Simulation summary

Within HSE06, scandium tungsten oxide (Sc<sub>6</sub>WO<sub>12</sub>) (R-3, No. 148) is found to have a unit cell volume (hexagonal axes) of 643.8 Å³ and a number of formula units Z of 3.

lithium indium vanadium oxide (Li<sub>3</sub>InV<sub>2</sub>O<sub>8</sub>) (P4<sub>3</sub>32, No. 212) was studied in r2SCAN, where its unit cell volume equals 583.5 Å³ and its number of formula units Z equals 4.

Within B3LYP, barium gallium selenide (BaGa<sub>4</sub>Se<sub>7</sub>) (Pc, No. 7) is found to have a unit cell volume (24 atoms) of 698.2 Å³.

Ta2CN (P3m1) was studied in PET-OMAD-S (machine-learned potential), where its unit cell volume equals 53.40 Å³, its number of atoms in the cell equals 4 and its volume per atom equals 13.35 Å³.

Within r2SCAN, copper aluminum oxide (Cu<sub>5</sub>AlO<sub>4</sub>) (P1, No. 1) is found to have a unit cell volume of 851.2 Å³ and a number of formula units Z of 8.

Na2Li2OSe (R-3m) was studied in PBE, where its unit cell volume (hexagonal axes) equals 327.7 Å³ and its number of formula units Z equals 3.

Ga<sub>7</sub>P<sub>2</sub>As<sub>5</sub> (R3m, No. 160) was studied in r2SCAN, where its unit cell volume (hexagonal axes) equals 924.4 Å³ and its number of atoms in the cell equals 42.

Co2MnGe (Fm-3m) was studied in AM05, where its unit cell volume (Z = 4) equals 180.0 Å³.

lead lanthanum selenide (PbLa<sub>2</sub>Se<sub>3</sub>) (P-3m1, No. 164) was studied in BLYP, where its unit cell volume equals 189.3 Å³ and its number of formula units Z equals 1.

BeHg2ZnTe4 (P-4m2) was studied in r2SCAN, where its unit cell volume equals 241.5 Å³, its number of atoms in the cell equals 8 and its volume per atom equals 30.18 Å³.

Within r2SCAN+D3(BJ), WMo2S6 (Cm) is found to have a unit cell volume (18 atoms) of 322.0 Å³ and a volume per atom of 17.89 Å³.

C12H4Br4O2 (P21/c) was studied in r2SCAN+D3(BJ), where its unit cell volume equals 634.2 Å³, its number of formula units Z equals 2 and its volume per atom equals 14.41 Å³.